Calculated properties

* Y2PdCu (P21/m): r²SCAN energy above the convex hull 0.0 meV atom⁻¹, cohesive energy per atom 4.65 eV per atom, DOS at E_F 0.55 per eV per atom, bare Sommerfeld coefficient 5.16 mJ/(mol K²), crystal density 6.56 g/cm3
* LaYGa (P4/nmm): r²SCAN energy above the convex hull 50 meV atom⁻¹, cohesive energy per atom 4.11 eV per atom, DOS at E_F 0.66 per eV per atom, bare Sommerfeld coefficient 4.68 mJ/(mol K²), crystal density 5.56 g/cm3
* Ti4FeCu (P4/mmm): r²SCAN energy above the convex hull 36 meV atom⁻¹, cohesive energy per atom 4.65 eV per atom, DOS at E_F 0.57 per eV per atom, bare Sommerfeld coefficient 8.04 mJ/(mol K²), crystal density 5.87 g/cm3
* TiZn13 (C2/m): r²SCAN energy above the convex hull 66 meV atom⁻¹, cohesive energy per atom 1.72 eV per atom, DOS at E_F 0.32 per eV per atom, bare Sommerfeld coefficient 10.6 mJ/(mol K²), crystal density 7.07 g/cm3
* MgSc2Se3 (Immm): r²SCAN energy above the convex hull 82 meV atom⁻¹, cohesive energy per atom 4.53 eV per atom, DOS at E_F 0.51 per eV per atom, bare Sommerfeld coefficient 7.26 mJ/(mol K²), crystal density 4.76 g/cm3
* Co4As3P (Pm): r²SCAN energy above the convex hull 69 meV atom⁻¹, cohesive energy per atom 4.12 eV per atom, DOS at E_F 0.33 per eV per atom, bare Sommerfeld coefficient 6.24 mJ/(mol K²), crystal density 8.01 g/cm3
* FrKPo4 (P4/mmm): r²SCAN+rVV10 energy above the convex hull 46 meV atom⁻¹, DOS at E_F 0.32 per eV per atom, bare Sommerfeld coefficient 4.56 mJ/(mol K²), crystal density 6.78 g/cm3, spin-orbit-corrected formation energy per atom -0.567 eV per atom
* Ta6RuGa (Pm-3): r²SCAN energy above the convex hull 43 meV atom⁻¹, cohesive energy per atom 7.35 eV per atom, DOS at E_F 0.58 per eV per atom, bare Sommerfeld coefficient 11.04 mJ/(mol K²), crystal density 15.33 g/cm3, spin-orbit-corrected formation energy per atom -0.242 eV per atom
* LaAuBi (P63/mmc): r²SCAN+rVV10 energy above the convex hull 30 meV atom⁻¹, cohesive energy per atom 4.48 eV per atom, DOS at E_F 0.04 per eV per atom, bare Sommerfeld coefficient 0.30 mJ/(mol K²), crystal density 10.74 g/cm3, spin-orbit-corrected formation energy per atom -0.937 eV per atom
* Sc3MgC (Pm-3m): r²SCAN energy above the convex hull 0.0 meV atom⁻¹, cohesive energy per atom 4.68 eV per atom, DOS at E_F 0.47 per eV per atom, bare Sommerfeld coefficient 5.55 mJ/(mol K²), crystal density 2.91 g/cm3
* Ni2PdZn8 (Cmmm): r²SCAN energy above the convex hull 69 meV atom⁻¹, cohesive energy per atom 2.49 eV per atom, DOS at E_F 0.36 per eV per atom, bare Sommerfeld coefficient 9.5 mJ/(mol K²), crystal density 8.23 g/cm3
* Mg3TiAu4 (Pmmm): r²SCAN energy above the convex hull 15 meV atom⁻¹, cohesive energy per atom 3.50 eV per atom, DOS at E_F 0.38 per eV per atom, bare Sommerfeld coefficient 7.28 mJ/(mol K²), crystal density 10.86 g/cm3, spin-orbit-corrected formation energy per atom -0.578 eV per atom
* MgRh (C2/m): r²SCAN energy above the convex hull 52 meV atom⁻¹, cohesive energy per atom 3.99 eV per atom, DOS at E_F 0.34 per eV per atom, bare Sommerfeld coefficient 1.62 mJ/(mol K²), crystal density 6.93 g/cm3
* LiLaPu2N4 (Cmcm): r²SCAN energy above the convex hull 0.0 meV atom⁻¹, cohesive energy per atom 5.30 eV per atom, DOS at E_F 0.04 per eV per atom, bare Sommerfeld coefficient 0.72 mJ/(mol K²), crystal density 10.07 g/cm3, spin-orbit-corrected formation energy per atom -1.443 eV per atom
* DyCoSn (Pnma): r²SCAN energy above the convex hull 51 meV atom⁻¹, DOS at E_F 0.51 per eV per atom, bare Sommerfeld coefficient 3.63 mJ/(mol K²), crystal density 9.03 g/cm3, net magnetic moment excluding 4f moments 0.00 μB per formula unit, spin-orbit-corrected formation energy per atom -0.508 eV per atom
* Mg6Ga2Al (C2/m): r²SCAN energy above the convex hull 77 meV atom⁻¹, cohesive energy per atom 2.21 eV per atom, DOS at E_F 0.36 per eV per atom, bare Sommerfeld coefficient 7.65 mJ/(mol K²), crystal density 2.91 g/cm3
* Cu3Au-type TaIr3: r²SCAN energy above the convex hull 0.0 meV atom⁻¹, cohesive energy per atom 8.08 eV per atom, DOS at E_F 0.28 per eV per atom, bare Sommerfeld coefficient 2.60 mJ/(mol K²), crystal density 21.24 g/cm3, spin-orbit-corrected formation energy per atom -0.747 eV per atom [expt.: density 20.6 g/cm³ (approximate)]
* Ag2V3SeS6 (Amm2): r²SCAN energy above the convex hull 4 meV atom⁻¹, cohesive energy per atom 4.16 eV per atom, DOS at E_F 0.05 per eV per atom, bare Sommerfeld coefficient 1.3 mJ/(mol K²), crystal density 5.01 g/cm3
* chromium diphosphide (CrP2) (C2/m): r²SCAN energy above the convex hull 79 meV atom⁻¹, cohesive energy per atom 3.77 eV per atom, DOS at E_F 0.20 per eV per atom, bare Sommerfeld coefficient 1.41 mJ/(mol K²), crystal density 5.04 g/cm3
* Zr6Rh5Zn (Immm): r²SCAN energy above the convex hull 76 meV atom⁻¹, cohesive energy per atom 5.94 eV per atom, DOS at E_F 0.66 per eV per atom, bare Sommerfeld coefficient 18.6 mJ/(mol K²), crystal density 8.70 g/cm3
* Zr2FeGa3 (Cm): r²SCAN energy above the convex hull 78 meV atom⁻¹, cohesive energy per atom 4.59 eV per atom, DOS at E_F 0.39 per eV per atom, bare Sommerfeld coefficient 5.52 mJ/(mol K²), crystal density 7.26 g/cm3
* Y8AsP3Se4 (R-3m): r²SCAN energy above the convex hull 1 meV atom⁻¹, cohesive energy per atom 5.54 eV per atom, DOS at E_F 0.36 per eV per atom, bare Sommerfeld coefficient 13.4 mJ/(mol K²), crystal density 5.23 g/cm3
* LiNpN2 (I4_1/amd): r²SCAN energy above the convex hull 3 meV atom⁻¹, cohesive energy per atom 5.15 eV per atom, DOS at E_F 0.36 per eV per atom, bare Sommerfeld coefficient 3.36 mJ/(mol K²), crystal density 8.68 g/cm3, spin-orbit-corrected formation energy per atom -1.314 eV per atom
* Cr6AlP (Pm-3): r²SCAN energy above the convex hull 164 meV atom⁻¹, cohesive energy per atom 3.55 eV per atom, DOS at E_F 0.60 per eV per atom, bare Sommerfeld coefficient 11.20 mJ/(mol K²), crystal density 6.51 g/cm3
* ScNbSn (P4/nmm): r²SCAN energy above the convex hull 24 meV atom⁻¹, cohesive energy per atom 5.06 eV per atom, DOS at E_F 0.60 per eV per atom, bare Sommerfeld coefficient 4.26 mJ/(mol K²), crystal density 6.55 g/cm3, spin-orbit-corrected formation energy per atom -0.492 eV per atom
* La6SbAs2S3 (C2/m): r²SCAN+rVV10 energy above the convex hull 25 meV atom⁻¹, cohesive energy per atom 5.72 eV per atom, DOS at E_F 0.39 per eV per atom, bare Sommerfeld coefficient 10.9 mJ/(mol K²), crystal density 5.90 g/cm3, spin-orbit-corrected formation energy per atom -2.093 eV per atom
* β-LiAl (Fd-3m): r²SCAN energy above the convex hull 0.0 meV atom⁻¹, cohesive energy per atom 2.78 eV per atom, DOS at E_F 0.16 per eV per atom, bare Sommerfeld coefficient 0.76 mJ/(mol K²), crystal density 1.77 g/cm3 [expt.: density 1.725 g/cm³ (δ, cubic)]
* MoRhPdPt (P4mm): r²SCAN energy above the convex hull 50 meV atom⁻¹, cohesive energy per atom 5.42 eV per atom, DOS at E_F 0.77 per eV per atom, bare Sommerfeld coefficient 7.20 mJ/(mol K²), crystal density 14.02 g/cm3, spin-orbit-corrected formation energy per atom -0.204 eV per atom
* Ag4TeSe (C2/c): r²SCAN energy above the convex hull 49 meV atom⁻¹, cohesive energy per atom 2.78 eV per atom, DOS at E_F 0.03 per eV per atom, bare Sommerfeld coefficient 0.42 mJ/(mol K²), crystal density 7.94 g/cm3, spin-orbit-corrected formation energy per atom -0.064 eV per atom
* Sr2Ag3In4Sn (P-4m2): r²SCAN energy above the convex hull 35 meV atom⁻¹, cohesive energy per atom 2.87 eV per atom, DOS at E_F 0.38 per eV per atom, bare Sommerfeld coefficient 8.9 mJ/(mol K²), crystal density 6.87 g/cm3, spin-orbit-corrected formation energy per atom -0.372 eV per atom
* Y2Au6Zn (P-3m1): r²SCAN energy above the convex hull 67 meV atom⁻¹, cohesive energy per atom 4.00 eV per atom, DOS at E_F 0.36 per eV per atom, bare Sommerfeld coefficient 7.56 mJ/(mol K²), crystal density 13.15 g/cm3, spin-orbit-corrected formation energy per atom -0.644 eV per atom
* Sr2Zn3Ge (Fmmm): r²SCAN energy above the convex hull 42 meV atom⁻¹, cohesive energy per atom 2.39 eV per atom, DOS at E_F 0.44 per eV per atom, bare Sommerfeld coefficient 6.18 mJ/(mol K²), crystal density 4.98 g/cm3